1. Cs₂GdYO₄ (P3̄m1, trigonal): DFT (r2SCAN) in-plane (ab) hole effective mass 7.6 m_e, c-axis hole effective mass 6.7 m_e
2. Y2Ni2Pt5Zn (P4/mbm): DFT (r2SCAN) volume per atom 16.3 Å³ per atom
3. diamond (C), (N_{C} + S_{C}) complex: hybrid DFT (HSE06) μ_spin(q = +2) 1 Bohr magnetons, μ_spin(q = +1) 0 Bohr magnetons
4. La2U2Se7 (Imm2): r2SCAN+rVV10 nearest-neighbour U–Se distance 2.80 angstrom, nearest-neighbour La–Se distance 2.92 angstrom
5. HfTiMoPt (P4mm): PET-OMat-S (machine-learned potential) min. optical phonon freq. at Γ (imag. as negative) 103.5 cm⁻¹
6. PdH (Fm-3m), type: zinc blende: the RPA on a second structure type (on r2SCAN's orbitals) relative energy of the zincblende structure in the random-phase approximation -12 meV/atom, magnitude of the RPA total-energy difference relative to the zincblende (B3) phase 12 meV/atom
7. CaTi₂O₄ (I4₁/a, tetragonal): r2SCAN+U conduction-band density-of-states effective mass 2.6 m_e, conduction-band effective DOS at 300 K 1e+20 per cm³, energy distance to the next-lowest conduction band with the same spin orientation 0.00 eV, mh* 33 m_e, DOS effective mass m*_DOS (holes) 20 m_e, Nv at 300 K 2.2e+21 per cm³
8. AgIr(SO₄)₂ (C2/m, monoclinic), Sr_{Ag} center: r2SCAN with HSE06 band edges (remark: further charges may be stable) unpaired-spin count for q = +1 0.00, unpaired-spin count for q = 0 1
9. CaMnTi₈(PO₄)₁₂ (R3̄, rhombohedral): r2SCAN+U in-plane (ab) hole effective mass 36 m_e
10. Sc₆Ga₂CO (P4/mmm, tetragonal): DFT (r2SCAN) absorptive part ε2 of the interband dielectric function averaged from 800 to 2500 nm 9.3
11. Mg₃TeO₆ (R3̄, rhombohedral): DFT (r2SCAN) Raman shift Δν̃ of the most intense peak 770 cm⁻¹, area percentage of the strongest Raman peak 42, absolute Raman efficiency of the dominant peak 140 ×10⁻⁹ per cm per sr, combined scattering efficiency of all Raman-active modes 350 ×10⁻⁹ per cm per sr, average electronic dielectric constant 3.12
12. Cs₃Ag₂I (P4/mmm, tetragonal), +1.5% uniaxial strain along [100]: DFT (PBEsol) E_strain 0.395 meV/atom, uniaxial stress (+ tensile, − compressive) 0.222 GPa
13. film of cubic TbAs(100) on orthorhombic Bi₂Al₄O₉(100): r2SCAN+rVV10 closest atomic contact across the interface 3.21 angstrom, interface dipole barrier -0.0785 eV
14. MgZn7Se8 (F-43m), Zr on Mg's site, in the growth that favours it most: r2SCAN with HSE06 band edges (remark: further charges may be stable) ΔEf(q = +2) with the Fermi energy at the VBM -1.33 eV, ΔEf(q = +1) with the Fermi energy at the VBM 0.16 eV, ΔEf(q = 0) with the Fermi energy at the VBM 2.47 eV
15. YScAl₂O₆ (Pmc2₁, orthorhombic): DD-RSH-CAM with spin-orbit coupling theoretical energy gap 8.04 eV
16. VCr2CAs (Cmcm): DFT (r2SCAN) density 6.61 g/cm³, signed distance to the hull of all other phases (positive above) 143 meV/atom, crystal binding energy relative to isolated atoms 4.69 eV atom⁻¹, DOS at the Fermi level 0.47 per eV per atom
17. CrCmOS₂ (C2/m, monoclinic): DFT (r2SCAN) me* along c 0.78 m_e, conduction-band effective mass along b 5.5 m_e
18. B19 NbPt: DFT (r2SCAN) atomization energy per atom with SOC 6.43 eV atom⁻¹
19. CsLuP₂Se₇ (C2, monoclinic): r2SCAN+rVV10 nearest-neighbour P–Se distance 2.18 angstrom, nearest-neighbour Lu–Se distance 2.79 angstrom, nearest-neighbour Cs–Se distance 3.65 angstrom
20. PtPdAgGa (P4mm, tetragonal): DFT (PBEsol) (remark: without LO-TO splitting) highest phonon wavenumber at q = 0 (without LO–TO splitting) 225 cm⁻¹
21. CaMgPt₂Ga₄ (Amm2, orthorhombic): DFT (r2SCAN) Ca 3d partial density of states at the Fermi level per eV per Ca atom 0.27, Pt 5d partial density of states at the Fermi level per eV per Pt atom 0.19, Ga 4s partial density of states at the Fermi level per eV per Ga atom 0.051, Ga 4p partial density of states at the Fermi level per eV per Ga atom 0.36
22. Rb₂Pb₂AsP (P3m1, trigonal): r2SCAN+SOC r²SCAN energy gap with spin-orbit interaction 0.47 eV
23. Pb3TiO5 (P21): DFT (r2SCAN) upper bound on the polarization switching barrier 64.9 meV/atom, upper bound on the polar well depth 64.9 meV/atom, energy of the nonpolar reference structure relative to the polar phase 64.9 meV/atom
24. Os on GaP(001): DFT (r2SCAN) interface energy 1.77 J m-2
25. LaAgSn₂ (P4/nmm, tetragonal): DFT (r2SCAN) density of states at the Fermi level 0.47 per eV per atom
26. Cr3MnSn2 (P4mm): HSE03 theoretical energy gap 0.00 eV
27. MoOF (P3m1, trigonal): r2SCAN+U+rVV10 single-crystal elastic constant C11 293 GPa, single-crystal elastic constant C12 76.6 GPa, single-crystal elastic constant C13 33.8 GPa, single-crystal elastic constant C33 41.7 GPa, single-crystal elastic constant C44 20.7 GPa, single-crystal elastic constant C14 -14.7 GPa
28. Sc₄Ru₃Si (P4/mmm, tetragonal): DFT (r2SCAN) bare conduction-electron plasma energy Ep 5.49 eV, lowest unscreened intraband plasma energy over electric-field directions 3.44 eV, position of the lowest plasmon resonance 12.53 eV, −Re(ε)/Im(ε) at a wavelength of 633 nm 0.02, solar absorptance at zero transmittance 43 %, VLT (10 nm film) 29 %
29. BaGa₄O₇ (Pmn2₁, orthorhombic), at 600 K: DFT (r2SCAN) phonon thermal conductivity (κph) 0.97 W/(m·K), isotopically pure lattice thermal conductivity 0.98 W/(m·K), lattice thermal conductivity at a grain size of 100 nm 0.94 W/(m·K), lattice thermal diffusivity αL 0.36 mm²/s, isochoric volumetric heat capacity 2.67 MJ/(m³ K), heat-capacity-weighted mean anharmonic linewidth relative to frequency (%) 6.6
30. SnBi3Sb4 (Amm2): r2SCAN+rVV10 5s-projected electron count per Sn site in the occupied bands 1.6, centre of gravity of the occupied Sn 5s states with respect to the Fermi energy -6.84 eV, 5p-projected electron count per Sn site in the occupied bands 2.4, centre of gravity of the occupied Sn 5p states with respect to the Fermi energy -3.16 eV, 6s-projected electron count per Bi site in the occupied bands 1.9, centre of gravity of the occupied Bi 6s states with respect to the Fermi energy -10.92 eV
31. BiWO₄F (C2/m, monoclinic): DFT (r2SCAN) volume per atom 17.9 Å³ per atom
32. GdWN₃ (P2₁/m, monoclinic), Mössbauer hyperfine parameters of 155Gd: DFT (r2SCAN) Gd Mössbauer isomer shift with respect to a source in SmPd₃ 0.52 mm/s, eQV_zz(Gd) -6.46 mm/s, electric field gradient (EFG) Vzz at gadolinium nuclei -14.7 ×10²¹ V/m², Gd-site field-gradient asymmetry parameter 0.67